Computed values

[r²SCAN+U] CoSi(BO3)2 [R-3, No. 148], calculated at 300 K: lattice thermal conductivity within one 100 nm grain (a) = 15 W/(m K), lattice thermal conductivity within one 100 nm grain (b) = 15 W/(m K), lattice thermal conductivity within one 100 nm grain (c) = 9.2 W/(m K)
[r2SCAN meta-GGA] kesterite Ag2ZnSnS4, calculated at 300 K: lattice thermal conductivity within one 100 nm grain (a) = 0.69 W/(m K), lattice thermal conductivity within one 100 nm grain (b) = 0.69 W/(m K), lattice thermal conductivity within one 100 nm grain (c) = 0.62 W/(m K)
[r2SCAN meta-GGA] Na3BeAlSi2O8 [P2_12_12, No. 18], calculated at 600 K: lattice thermal conductivity within one 100 nm grain (a) = 2.3 W/(m K), lattice thermal conductivity within one 100 nm grain (b) = 2.3 W/(m K), lattice thermal conductivity within one 100 nm grain (c) = 1.9 W/(m K)
[r2SCAN meta-GGA] CuMg4O5 [C2/m, No. 12], calculated at 600 K: lattice thermal conductivity within one 100 nm grain (a) = 4.2 W/(m K), lattice thermal conductivity within one 100 nm grain (b) = 5.8 W/(m K), lattice thermal conductivity within one 100 nm grain (c) = 6.1 W/(m K)
[r²SCAN+U] braunite Mn7SiO12, calculated at 600 K: lattice thermal conductivity within one 100 nm grain (a) = 1.8 W/(m K), lattice thermal conductivity within one 100 nm grain (b) = 1.8 W/(m K), lattice thermal conductivity within one 100 nm grain (c) = 2.0 W/(m K)
[r²SCAN+U+rVV10] NiGa2Cl8 [C2/c], at 300 K: lattice thermal conductivity within one 100 nm grain (a) = 0.87 W/(m K), lattice thermal conductivity within one 100 nm grain (b) = 0.46 W/(m K), lattice thermal conductivity within one 100 nm grain (c) = 1.5 W/(m K)
[r²SCAN+rVV10] SrCa2Bi2 [P-3m1, No. 164], calculated at 600 K: lattice thermal conductivity within one 100 nm grain (a) = 0.89 W/(m K), lattice thermal conductivity within one 100 nm grain (b) = 0.89 W/(m K), lattice thermal conductivity within one 100 nm grain (c) = 0.94 W/(m K)
[r²SCAN+rVV10] ScSiSe3 [R-3, No. 148], calculated at 300 K: lattice thermal conductivity within one 100 nm grain (a) = 6.1 W/(m K), lattice thermal conductivity within one 100 nm grain (b) = 6.1 W/(m K), lattice thermal conductivity within one 100 nm grain (c) = 0.78 W/(m K)
[r2SCAN meta-GGA] MgMnN2 [R-3m, No. 166], calculated at 600 K: lattice thermal conductivity within one 100 nm grain (a) = 13 W/(m K), lattice thermal conductivity within one 100 nm grain (b) = 13 W/(m K), lattice thermal conductivity within one 100 nm grain (c) = 6.8 W/(m K)
[r2SCAN meta-GGA] BaAlSi5O2N7 [P1, No. 1], calculated at 600 K: lattice thermal conductivity within one 100 nm grain (a) = 4.3 W/(m K), lattice thermal conductivity within one 100 nm grain (b) = 3.6 W/(m K), lattice thermal conductivity within one 100 nm grain (c) = 3.4 W/(m K)
[r2SCAN meta-GGA] LiSrP [P6_3/mmc, No. 194], calculated at 600 K: lattice thermal conductivity within one 100 nm grain (a) = 1.4 W/(m K), lattice thermal conductivity within one 100 nm grain (b) = 1.4 W/(m K), lattice thermal conductivity within one 100 nm grain (c) = 1.4 W/(m K)
[r²SCAN+rVV10] SrYAgTe2Se [Cmcm, No. 63], calculated at 300 K: lattice thermal conductivity within one 100 nm grain (a) = 1.5 W/(m K), lattice thermal conductivity within one 100 nm grain (b) = 0.76 W/(m K), lattice thermal conductivity within one 100 nm grain (c) = 1.1 W/(m K)
[r2SCAN meta-GGA] Sr2SnO(PO4)2 [C2/c, No. 15], calculated at 600 K: lattice thermal conductivity within one 100 nm grain (a) = 1.3 W/(m K), lattice thermal conductivity within one 100 nm grain (b) = 1.0 W/(m K), lattice thermal conductivity within one 100 nm grain (c) = 1.2 W/(m K)
[r2SCAN meta-GGA] Ba2Mg2B2TeO10 [Cmce, No. 64], calculated at 300 K: lattice thermal conductivity within one 100 nm grain (a) = 3.5 W/(m K), lattice thermal conductivity within one 100 nm grain (b) = 2.4 W/(m K), lattice thermal conductivity within one 100 nm grain (c) = 2.0 W/(m K)
[r2SCAN meta-GGA] PdPtS2 [Pmna, No. 53], calculated at 300 K: lattice thermal conductivity within one 100 nm grain (a) = 17 W/(m K), lattice thermal conductivity within one 100 nm grain (b) = 15 W/(m K), lattice thermal conductivity within one 100 nm grain (c) = 17 W/(m K)
[r2SCAN meta-GGA] Sr3Ge2B6O16 [P-1, No. 2], calculated at 300 K: lattice thermal conductivity within one 100 nm grain (a) = 2.9 W/(m K), lattice thermal conductivity within one 100 nm grain (b) = 1.9 W/(m K), lattice thermal conductivity within one 100 nm grain (c) = 3.1 W/(m K)
[r2SCAN meta-GGA] LiBaBS3 [P2_1/c, No. 14], calculated at 300 K: lattice thermal conductivity within one 100 nm grain (a) = 0.60 W/(m K), lattice thermal conductivity within one 100 nm grain (b) = 0.70 W/(m K), lattice thermal conductivity within one 100 nm grain (c) = 0.65 W/(m K)
[r2SCAN meta-GGA] ZnInON [Pca2_1, No. 29], calculated at 600 K: lattice thermal conductivity within one 100 nm grain (a) = 6.6 W/(m K), lattice thermal conductivity within one 100 nm grain (b) = 5.8 W/(m K), lattice thermal conductivity within one 100 nm grain (c) = 7.7 W/(m K)
[r2SCAN meta-GGA] Y2Si3O3N4 [P-421m], at 600 K: lattice thermal conductivity within one 100 nm grain (a) = 2.6 W/(m K), lattice thermal conductivity within one 100 nm grain (b) = 2.6 W/(m K), lattice thermal conductivity within one 100 nm grain (c) = 1.7 W/(m K)
[r2SCAN meta-GGA] shandite-type Co3InSnS2, calculated at 600 K: lattice thermal conductivity within one 100 nm grain (a) = 2.6 W/(m K), lattice thermal conductivity within one 100 nm grain (b) = 2.6 W/(m K), lattice thermal conductivity within one 100 nm grain (c) = 1.4 W/(m K)
[r2SCAN meta-GGA] Zn2GaTaN4 [Pmn21], at 300 K: lattice thermal conductivity within one 100 nm grain (a) = 14 W/(m K), lattice thermal conductivity within one 100 nm grain (b) = 12 W/(m K), lattice thermal conductivity within one 100 nm grain (c) = 16 W/(m K)
[r2SCAN meta-GGA] Al2CO [Pna2_1, No. 33], calculated at 300 K: lattice thermal conductivity within one 100 nm grain (a) = 17 W/(m K), lattice thermal conductivity within one 100 nm grain (b) = 21 W/(m K), lattice thermal conductivity within one 100 nm grain (c) = 22 W/(m K)
[r2SCAN meta-GGA] AgMgF6 [P-1, No. 2], calculated at 300 K: lattice thermal conductivity within one 100 nm grain (a) = 4.2 W/(m K), lattice thermal conductivity within one 100 nm grain (b) = 4.2 W/(m K), lattice thermal conductivity within one 100 nm grain (c) = 5.4 W/(m K)
[r²SCAN+U] CoInGaO4 [Imma], at 600 K: lattice thermal conductivity within one 100 nm grain (a) = 5.4 W/(m K), lattice thermal conductivity within one 100 nm grain (b) = 6.0 W/(m K), lattice thermal conductivity within one 100 nm grain (c) = 5.1 W/(m K)